Computed values

| crystal | symmetry | system | theory | result |
|---|---|---|---|---|
| MgGe2Se3 | Immm, #71 | - | r²SCAN | formation energy -0.55 eV/atom |
| monoclinic double perovskite NbInSr2O6 | - | Ge dopant on a Nb site, sublattice concentration 1/4 | r²SCAN | M_tot per cell 1 μB; max. atomic spin moment m_s 0.183 μB |
| Al6Y5La | Immm, #71 | - | r²SCAN | real relative permittivity (n² − k²) at 633 nm -3.1; imaginary relative permittivity (2nk) at 633 nm 32 |
| Nb2SnBa3O9 | P-3m1, #164 | - | r²SCAN | Pugh's ratio B/G 2.29; longitudinal sound velocity 5.16 km s⁻¹; shear-wave speed c_s 2.71 km s⁻¹; average speed of sound 3.03 km s⁻¹; characteristic Debye temperature Θ 362 K; theoretical minimum κ_L 0.95 W/(m K) |
| CsLiSrBr4 | P21/m | - | HSE | computed E_g^dir 5.43 eV; computed band gap with SOC 5.35 eV |
| Al6GaSb7 | P63, #173 | - | r²SCAN | formation energy -0.26 eV/atom |
| tetragonal Pb2CsBr5 | I4/mcm, #140 | geometry optimized at the r²SCAN+rVV10 level | B3LYP | computed E_g^dir 4.49 eV |
| NaBa3SbO6 | R-3c | at 300 K | r²SCAN | lattice contribution to the thermal conductivity 4.0 W/(m K); phonon thermal conductivity of the isotopically pure crystal 4.0 W/(m K); lattice thermal conductivity of a polycrystal with 100 nm grains 2.6 W/(m K); phonon thermal diffusivity 1.9 mm²/s; heat capacity at constant volume (C_v) 2.12 MJ/(m³ K); heat-capacity-weighted anharmonic linewidth (% of frequency) 2.1 |